Task: estimate the r2SCAN+U result for CsRb2PuBr6 in P2_1/c, no. 14.
Answer: V_zz at the Cs nucleus -4.06 ×10²¹ V/m², EFG asymmetry (Cs) 0.69, abs(C_Q) for Cs 0.337 MHz, highest Cs NQR frequency 0.068 MHz, V_zz at the Rb nucleus 2.47 ×10²¹ V/m² and EFG asymmetry (Rb) 0.49